DFT results

rhombohedral MnS2Te (R-3m, rhombohedral), -2% biaxial strain in the (0001) plane
functional: LDA
remark: doubtful
E_MCA (positive: easy axis, negative: easy plane): -0.161 meV per atom